DFT results

Cd8S4TeSe3 (P3m1) by PBE → mh* (harmonic average over directions) 0.215 mₑ, formation energy referenced to the P3m1 phases of Cd2SSe and Cd2STe 1.514 meV atom⁻¹
calcium zinc arsenide CaZn2As2 (P-3m1, #164) by PBE → mh* (harmonic average over directions) 0.137 mₑ
cesium nickel oxide Cs2NiO3 (Cmcm, #63) by r2SCAN+U → maximum local magnetic moment 1.14 μ_B, magnetic polarization J 0.00 T, FM stabilisation energy against the most favourable competing order -13 meV per magnetic atom
SnGeSi (Cm, #8), (010)-oriented surface, hydrogen-terminated film, 6.3 Å thick by PBE → computed VBM–CBM gap 1.38 eV
RbVO8I2 (P-1, #2) by r2SCAN → V/N 16.4 Å3/atom
FeZnOCl3 (Pmm2, #25), transition: Néel by r2SCAN+U+rVV10 fit to orders, Monte Carlo → T_N (fit to magnetic configurations) 76 K
Al2CS (R3m, #160), (11-20)-oriented surface, 10.4 Å thick by PBE → computed minimum direct band gap 0.963 eV
lanthanum magnesium iridium oxide La2MgIrO6 (P21/c, #14) by r2SCAN → volumetric mass density 7.89 g/cm^3, energy relative to the most stable decomposition products -18 meV atom⁻¹, E_coh per atom 6.15 eV per atom